r²SCAN run on Pd2PtAg2 (R-3m) finished: local magnetic moment on Pd = 0.23 Bohr magnetons, local magnetic moment on Pt = 0.28 Bohr magnetons
r²SCAN run on tetragonal Ti2Ir9Zn (P4/mmm, #123) finished: Zn NQCC (absolute value) = 4.56 MHz, Zn NQR frequency ν_NQR (highest line) = 1.37 MHz
r²SCAN run on monoclinic LaBi3Mn4O12 (Pm, #6), (001) face, outermost layer 2 O, subsurface Bi, O, 2 Mn and LaO finished: vacuum work function = 4.32 eV
r²SCAN run on Li2O2 (P-6m2) finished: energy above the convex hull = 31 meV per atom, energy of cohesion = 3.71 eV atom⁻¹, calculated density = 2.33 g/cm³; vs experimental value: Li2O2 (hexagonal, P63/mmc): density = 2.36 g/cm³
MS-PBEl run on monoclinic Ge2H4O2SSe (Pc, #7) finished: hole conductivity effective mass (directional harmonic mean) = 1.202 m0
r2SCAN+rVV10 with HSE06 band edges run on cubic LiF(100)/monoclinic Al2O3(100) finished: valence band lineup (LiF measured from Al2O3) = -2.77 eV, conduction band lineup (LiF measured from Al2O3) = 2.44 eV
r2SCAN+SOC run on SrRhGeSi2 (I4mm) finished: DOS within ~0.4 eV of EF = 0.363 states/eV per atom
Boltzmann equation in PET-MAD, on a structure that the potential relaxed and DFT didn't run on La2ZnO4 (Pnma), temperature: 300 finished: mean LTC at 300 K (phonon Boltzmann equation, machine-learned force field) = 2.99 W/m-K, largest eigenvalue of the κl tensor at 300 K (MLIP + BTE) = 4.18 W/m-K, smallest principal value of the MLIP-based BTE lattice thermal conductivity tensor at 300 K = 1.97 W/m-K, max/min LTC anisotropy at 300 K (MLIP-BTE) = 2.12, directionally averaged lattice thermal conductivity κL of the isotopically pure crystal at 300 K from the phonon BTE with an ML potential = 3.00 W/m-K, mode-averaged relative phonon linewidth ⟨Γ/ω⟩ (MLFF + BTE, 300 K) = 3.74 %